NaNi(SO4)F in C2/c | r2SCAN+U | mean atoms-in-molecules (AIM) charge on Na 0.91 e | mean atoms-in-molecules (AIM) charge on Ni 1.48 e | mean atoms-in-molecules (AIM) charge on S 4.08 e | mean atoms-in-molecules (AIM) charge on O -1.42 e | mean atoms-in-molecules (AIM) charge on F -0.77 e
Ba5AuN in C2/c, #15 | r²SCAN | mean atoms-in-molecules (AIM) charge on Ba 0.74 e | mean atoms-in-molecules (AIM) charge on Au -1.83 e | mean atoms-in-molecules (AIM) charge on N -1.90 e
AsHSe2 in P-1 | r2SCAN+rVV10 | mean atoms-in-molecules (AIM) charge on As 0.56 e | mean atoms-in-molecules (AIM) charge on H -0.05 e | mean atoms-in-molecules (AIM) charge on Se -0.25 e
BaSrAu2 in P4/mmm | r²SCAN | mean atoms-in-molecules (AIM) charge on Ba 1.21 e | mean atoms-in-molecules (AIM) charge on Sr 1.37 e | mean atoms-in-molecules (AIM) charge on Au -1.29 e
Fe3CuSb12 in R-3, #148 | r²SCAN | mean atoms-in-molecules (AIM) charge on Fe -0.05 e | mean atoms-in-molecules (AIM) charge on Cu -0.15 e | mean atoms-in-molecules (AIM) charge on Sb 0.03 e
C8H11N5 in P-1 | r2SCAN+rVV10 | mean atoms-in-molecules (AIM) charge on C 0.27 e | mean atoms-in-molecules (AIM) charge on N -0.70 e
CaPtAgAl5 in Imm2, #44 | r²SCAN | mean atoms-in-molecules (AIM) charge on Ca 1.42 e | mean atoms-in-molecules (AIM) charge on Pt -4.25 e | mean atoms-in-molecules (AIM) charge on Ag -2.58 e | mean atoms-in-molecules (AIM) charge on Al 1.08 e
C8H16 in P21/c | r2SCAN+rVV10 | mean atoms-in-molecules (AIM) charge on C 0.02 e | mean atoms-in-molecules (AIM) charge on H -0.01 e
PaPuO6 in I4/m, #87 | r²SCAN | mean atoms-in-molecules (AIM) charge on Pa 3.04 e | mean atoms-in-molecules (AIM) charge on Pu 2.85 e | mean atoms-in-molecules (AIM) charge on O -0.98 e
CsLaCl4 in Pnma | r2SCAN+rVV10 | mean atoms-in-molecules (AIM) charge on Cs 0.86 e | mean atoms-in-molecules (AIM) charge on La 2.15 e | mean atoms-in-molecules (AIM) charge on Cl -0.75 e
CaIr2Ga3 in Cmcm, #63 | r²SCAN | mean atoms-in-molecules (AIM) charge on Ca 1.42 e | mean atoms-in-molecules (AIM) charge on Ir -1.19 e | mean atoms-in-molecules (AIM) charge on Ga 0.32 e
MgPd4Au3 in I4/mmm, #139 | r²SCAN | mean atoms-in-molecules (AIM) charge on Mg 1.63 e | mean atoms-in-molecules (AIM) charge on Pd -0.21 e | mean atoms-in-molecules (AIM) charge on Au -0.27 e
CoMnGaSe4 in P4_122, #91 | r²SCAN | mean atoms-in-molecules (AIM) charge on Co 0.66 e | mean atoms-in-molecules (AIM) charge on Mn 1.19 e | mean atoms-in-molecules (AIM) charge on Ga 1.02 e | mean atoms-in-molecules (AIM) charge on Se -0.72 e
Ag2MnAsSe4 in I-4, #82 | r2SCAN+rVV10 | mean atoms-in-molecules (AIM) charge on Ag 0.34 e | mean atoms-in-molecules (AIM) charge on Mn 1.09 e | mean atoms-in-molecules (AIM) charge on As 0.63 e | mean atoms-in-molecules (AIM) charge on Se -0.60 e
CaBi(BF4)F6 in P2_1/c, #14 | r²SCAN | mean atoms-in-molecules (AIM) charge on Ca 1.76 e | mean atoms-in-molecules (AIM) charge on Bi 3.04 e | mean atoms-in-molecules (AIM) charge on B 2.53 e | mean atoms-in-molecules (AIM) charge on F -0.73 e
Li2MnGeCl6 in R3 | r2SCAN+U | mean atoms-in-molecules (AIM) charge on Li 0.92 e | mean atoms-in-molecules (AIM) charge on Mn 1.47 e | mean atoms-in-molecules (AIM) charge on Ge 1.20 e | mean atoms-in-molecules (AIM) charge on Cl -0.75 e